First-principles data

Compound & Space group & Functional & Result \\
\hline
CaCd2 & Imma & r2SCAN & averaged Ca self-IFC 43 N/m; averaged Cd self-IFC 59 N/m \\
SrBON & P21/c & r2SCAN & averaged Sr self-IFC 125 N/m; averaged B self-IFC 549 N/m; averaged O self-IFC 262 N/m; averaged N self-IFC 425 N/m \\
BiInS3 & P21/m & r2SCAN+rVV10 & averaged Bi self-IFC 108 N/m; averaged In self-IFC 116 N/m; averaged S self-IFC 95 N/m \\
Ca$_{2}$InSbO$_{6}$ & P2$_{1}$/c & r2SCAN & averaged Ca self-IFC 127 N/m; averaged In self-IFC 275 N/m; averaged Sb self-IFC 587 N/m; averaged O self-IFC 195 N/m \\
Ba$_{2}$Zn$_{2}$SbAsF$_{2}$ & P4mm & r2SCAN & averaged Ba self-IFC 88 N/m; averaged Zn self-IFC 60 N/m; averaged Sb self-IFC 104 N/m; averaged As self-IFC 83 N/m; averaged F self-IFC 57 N/m \\
CuMoTeO$_{6}$ & P2$_{1}$2$_{1}$2 & r2SCAN+rVV10 & averaged Cu self-IFC 183 N/m; averaged Mo self-IFC 866 N/m; averaged Te self-IFC 381 N/m; averaged O self-IFC 237 N/m \\
CsSmS$_{2}$ & R$\bar{3}$m & r2SCAN+rVV10 & averaged Cs self-IFC 36 N/m; averaged Sm self-IFC 128 N/m; averaged S self-IFC 88 N/m \\
SrCu(SO$_{4}$)$_{2}$ & P$\bar{1}$ & r2SCAN & averaged Sr self-IFC 66 N/m; averaged Cu self-IFC 176 N/m; averaged S self-IFC 1216 N/m; averaged O self-IFC 360 N/m \\
AgCuCrF$_{6}$ & C2/c & r2SCAN+U & averaged Ag self-IFC 57 N/m; averaged Cu self-IFC 216 N/m; averaged Cr self-IFC 444 N/m; averaged F self-IFC 123 N/m \\
BaP$_{10}$ & Cmc2$_{1}$ & r2SCAN & averaged Ba self-IFC 39 N/m; averaged P self-IFC 188 N/m \\
Mn(SeO$_{3}$)$_{2}$ & P2$_{1}$/c & r2SCAN+U & averaged Mn self-IFC 473 N/m; averaged Se self-IFC 485 N/m; averaged O self-IFC 248 N/m \\
Mg$_{4}$Nb$_{2}$O$_{9}$ & P$\bar{3}$c1 & r2SCAN & averaged Mg self-IFC 162 N/m; averaged Nb self-IFC 547 N/m; averaged O self-IFC 223 N/m \\
Na$_{2}$Tm$_{2}$B$_{2}$TeO$_{10}$ & P2$_{1}$/c & r2SCAN & averaged Na self-IFC 44 N/m; averaged Tm self-IFC 265 N/m; averaged B self-IFC 627 N/m; averaged Te self-IFC 773 N/m; averaged O self-IFC 293 N/m \\
CdAlSbS & R3m & r2SCAN+rVV10 & averaged Cd self-IFC 77 N/m; averaged Al self-IFC 160 N/m; averaged Sb self-IFC 158 N/m; averaged S self-IFC 121 N/m \\
Na$_{3}$Ca$_{2}$TaO$_{6}$ & Fddd & r2SCAN & averaged Na self-IFC 61 N/m; averaged Ca self-IFC 175 N/m; averaged Ta self-IFC 482 N/m; averaged O self-IFC 175 N/m \\
Ag$_{2}$BeSnSe$_{4}$ & I$\bar{4}$2m & r2SCAN+rVV10 & averaged Ag self-IFC 53 N/m; averaged Be self-IFC 98 N/m; averaged Sn self-IFC 178 N/m; averaged Se self-IFC 124 N/m \\
half-Heusler VCoGe & - & r2SCAN & averaged V self-IFC 210 N/m; averaged Co self-IFC 245 N/m; averaged Ge self-IFC 206 N/m \\
AlCr$_{4}$S$_{8}$ & F$\bar{4}$3m & r2SCAN & averaged Al self-IFC 179 N/m; averaged Cr self-IFC 155 N/m; averaged S self-IFC 139 N/m \\
TaW & Imma & r2SCAN & averaged Ta self-IFC 252 N/m; averaged W self-IFC 272 N/m \\
Ag$_{2}$ZnSnTe$_{4}$ & I$\bar{4}$2m & r2SCAN+rVV10 & averaged Ag self-IFC 57 N/m; averaged Zn self-IFC 74 N/m; averaged Sn self-IFC 138 N/m; averaged Te self-IFC 109 N/m \\
ZnGaAlSe$_{4}$ & I$\bar{4}$ & r2SCAN & averaged Zn self-IFC 95 N/m; averaged Ga self-IFC 159 N/m; averaged Al self-IFC 172 N/m; averaged Se self-IFC 136 N/m \\
CaMn(BO$_{3}$)$_{2}$ & R$\bar{3}$ & r2SCAN+U & averaged Ca self-IFC 120 N/m; averaged Mn self-IFC 482 N/m; averaged B self-IFC 595 N/m; averaged O self-IFC 341 N/m \\
Ba$_{6}$SrZr(BO$_{3}$)$_{6}$ & R$\bar{3}$ & r2SCAN & averaged Ba self-IFC 103 N/m; averaged Sr self-IFC 123 N/m; averaged Zr self-IFC 381 N/m; averaged B self-IFC 595 N/m; averaged O self-IFC 283 N/m \\
Mg$_{2}$MnIn$_{3}$S$_{8}$ & C2/m & r2SCAN & averaged Mg self-IFC 95 N/m; averaged Mn self-IFC 127 N/m; averaged In self-IFC 127 N/m; averaged S self-IFC 118 N/m \\
K$_{2}$BaCr$_{2}$O$_{8}$ & R$\bar{3}$m & r2SCAN & averaged K self-IFC 39 N/m; averaged Ba self-IFC 82 N/m; averaged Cr self-IFC 1024 N/m; averaged O self-IFC 262 N/m \\
Sr$_{2}$(CN$_{2}$)F$_{2}$ & P$\bar{3}$m1 & r2SCAN & averaged Sr self-IFC 122 N/m; averaged C self-IFC 855 N/m; averaged N self-IFC 478 N/m; averaged F self-IFC 75 N/m \\
Co$_{4}$MnS$_{8}$ & C2/m & r2SCAN & averaged Co self-IFC 203 N/m; averaged Mn self-IFC 122 N/m; averaged S self-IFC 153 N/m \\
NH4MnAs3S6 & R3 & r2SCAN & averaged N self-IFC 1016 N/m; averaged H self-IFC 255 N/m; averaged Mn self-IFC 70 N/m; averaged As self-IFC 185 N/m; averaged S self-IFC 117 N/m \\
Al$_{3}$Sn(BO$_{3}$)$_{4}$ & R32 & r2SCAN & averaged Al self-IFC 309 N/m; averaged Sn self-IFC 152 N/m; averaged B self-IFC 627 N/m; averaged O self-IFC 366 N/m \\
orthorhombic perovskite HoGaO$_{3}$ & - & r2SCAN & averaged Ho self-IFC 245 N/m; averaged Ga self-IFC 281 N/m; averaged O self-IFC 202 N/m \\
AgCd$_{2}$InSe$_{4}$ & I$\bar{4}$2m & r2SCAN+rVV10 & averaged Ag self-IFC 50 N/m; averaged Cd self-IFC 88 N/m; averaged In self-IFC 141 N/m; averaged Se self-IFC 120 N/m \\
Ca2MnO4 & I41/acd & r2SCAN+U & averaged Ca self-IFC 125 N/m; averaged Mn self-IFC 468 N/m; averaged O self-IFC 195 N/m \\